compound; symmetry; functional; absorptive part of the interband relative permittivity at 3 eV; absorptive part of the interband relative permittivity at 5 eV
Ru5W; Amm2; r²SCAN; 33; 12